{"compound": "CaPd4Al3 intermetallic", "space_group": "R-3m", "method": "r2SCAN meta-GGA", "volume per atom [Å³ per atom]": 17}
{"compound": "YPt3Ga2 intermetallic", "space_group": "P6/mmm", "method": "r2SCAN meta-GGA", "ε2 at 3 eV excluding the intraband (Drude) term": 8.4, "ε2 at 5 eV excluding the intraband (Drude) term": 8.5}
{"compound": "melt-quenched amorphous InO (atomic ratio In:O = 40:60)", "system": "silicon substituting for oxygen (SiO), site average at EF = Ev, reservoirs: elemental Si and molecular O2", "method": "r2SCAN meta-GGA", "remark": "the same calculation in HSE06 failed its lab check; a learned potential made the glass; only 1 of 5 sites gave a value", "formation energy E^f[X^q] at q = +2 [eV]": -1.57, "formation energy E^f[X^q] at q = 0 [eV]": 2.32, "formation energy E^f[X^q] at q = -2 [eV]": 9.79}
{"compound": "rock-salt HgTe", "method": "r2SCAN+rVV10", "density of states at the Fermi energy including spin-orbit interaction [per eV per atom]": 0.56}
{"compound": "hafnium titanium antimonide HfTiSb", "space_group": "P4/nmm", "method": "r2SCAN meta-GGA", "magnetization M [μB/atom]": 0.0}
{"compound": "R-3 Te4O9(0001) on P63mc BeO(0001)A", "method": "r2SCAN+rVV10 with HSE06 band edges", "valence band offset Ev(film) − Ev(substrate) [eV]": 0.62, "conduction band offset Ec(film) − Ec(substrate) [eV]": -5.35}
{"compound": "Hf4ZrCN4", "space_group": "I4mm", "method": "HSE06 hybrid DFT", "remark": "doubtful", "density of states within about 0.4 eV of the Fermi energy [states/eV per atom]": 0.220}
{"compound": "SrIrPtGa2 intermetallic", "space_group": "P4/nmm", "method": "r2SCAN meta-GGA", "spectral extent of optical hyperbolicity [eV]": 0.00, "mean interband ε″ (800–2500 nm)": 31}
{"compound": "DyNiSn intermetallic", "space_group": "P-62m", "method": "r2SCAN meta-GGA", "shear modulus G [GPa]": 59.2, "E-modulus [GPa]": 149, "Poisson's ratio": 0.26, "ρ [g/cm³]": 9.58, "K [GPa]": 104, "elastic anisotropy index Aᵁ": 0.29}
{"compound": "AlYSn2 intermetallic", "space_group": "I4/mmm", "method": "r2SCAN+D3(BJ)+SOC", "volume per atom [Å³ per atom]": 23}
{"compound": "Hf6MoIn5 intermetallic", "space_group": "Cmmm", "method": "r2SCAN meta-GGA", "Hf 5d partial density of states at the Fermi level per eV per Hf atom": 0.84, "Mo 4d partial density of states at the Fermi level per eV per Mo atom": 0.71, "In 5s partial density of states at the Fermi level per eV per In atom": 0.012, "In 5p partial density of states at the Fermi level per eV per In atom": 0.21}
{"compound": "CuZn8 intermetallic", "space_group": "I4/mmm", "method": "r2SCAN meta-GGA", "mean atoms-in-molecules (AIM) charge on Cu [e]": -0.17, "mean atoms-in-molecules (AIM) charge on Zn [e]": 0.02}
{"compound": "rubidium potassium palladium selenide RbKPdSe2", "space_group": "Imm2", "method": "r2SCAN+rVV10", "mean Bader atomic volume of rubidium [Å³]": 26.6, "mean Bader atomic volume of potassium [Å³]": 22.0, "mean Bader atomic volume of palladium [Å³]": 22.9, "mean Bader atomic volume of selenium [Å³]": 33.6}
{"compound": "PdPtAgAl intermetallic", "space_group": "P4mm", "method": "r2SCAN meta-GGA", "occupation n_3p per Al atom": 2.2, "occupied Al 3p band center relative to the Fermi level [eV]": -4.78}
{"compound": "K3Ce2HoS6", "space_group": "C2/m", "method": "r2SCAN+rVV10", "ΔEf [eV per atom]": -2.2}
{"compound": "1L-PdSe2 supported on Nb2CS2", "method": "r2SCAN+rVV10", "unrelaxed W_sep [J m-2]": 0.317, "sheet-to-surface distance [Å]": 2.988, "WF of the contact [eV]": 5.939, "ΔE_vac on adding the sheet [eV]": -0.450}
{"compound": "potassium aluminum bromide KAl2Br7", "space_group": "P2_1/c", "method": "r2SCAN+rVV10", "density of states effective mass for electrons [mₑ]": 0.42, "effective density of states for electrons at T = 300 K [cm⁻³]": 6.9e+18, "spacing of the two lowest CBs [eV]": 0.61, "hole effective mass mh* [mₑ]": 7.4, "hole density-of-states effective mass [mₑ]": 5.2, "effective DOS Nv (T = 300 K) [cm⁻³]": 3e+20}
{"compound": "ScSiSe3", "space_group": "R-3", "system": "P on Se's site", "method": "HSE06 hybrid DFT", "(+/0) level relative to the valence band maximum [eV]": 0.98, "(+/0) level's depth below the conduction band minimum [eV]": 1.05, "(0/−) level relative to the valence band maximum [eV]": 1.05, "(0/−) level's depth below the conduction band minimum [eV]": 0.98}
{"compound": "tetragonal YSi2(001)/cubic ZnS(110) stack", "method": "r2SCAN+rVV10", "minimum atom–atom distance between film and substrate [Å]": 2.27, "interface dipole barrier [eV]": -0.464}
{"compound": "Y2MgIn3", "space_group": "Fmmm", "method": "r2SCAN meta-GGA", "Y 4d partial density of states at the Fermi level per eV per Y atom": 0.93, "In 5s partial density of states at the Fermi level per eV per In atom": 0.021, "In 5p partial density of states at the Fermi level per eV per In atom": 0.26}
{"compound": "monoclinic NbTe2", "space_group": "C2/m", "system": "+4.5% (010) biaxial strain", "method": "MS-B86bl", "theoretical energy band gap [eV]": 0.0, "experiment": "unstrained NbTe2 (C2/m): band gap 0 eV (a metal, no gap)"}
{"compound": "CSe2", "space_group": "Pbcn", "method": "r2SCAN+rVV10", "volume per atom [Å³ per atom]": 29}
{"compound": "Mn5Si2O10", "space_group": "P2_1/c", "method": "r2SCAN+U shifted to the HSE06 gap", "direct absorption onset at α = 1 μm⁻¹ [eV]": 2.90, "theoretical offset of the absorption onset above the band gap [eV]": 0.04, "direct absorption onset at α = 10 μm⁻¹ [eV]": 3.01, "coefficient of direct absorption for 589 nm light [per μm]": 0.00, "η_max of an ideal 0.5 μm thick solar cell (direct transitions only) [%]": 5.7}
{"compound": "BaAu2SnSeS3", "space_group": "P1", "method": "r2SCAN+rVV10", "shear modulus G [GPa]": 11.5, "E-modulus [GPa]": 31.1, "Poisson's ratio": 0.35, "ρ [g/cm³]": 6.42, "K [GPa]": 33.0, "elastic anisotropy index Aᵁ": 1.5}